First-principles data

formula; symmetry; theory; result
Ge2Sb2Sr; R-3m; mBEEF; volume of the conventional unit cell (hexagonal axes, Z = 3) 420.7 Å³
RhTa5; Cmmm; DFT-r2SCAN; volume of the conventional unit cell (Z = 2) 206.1 Å³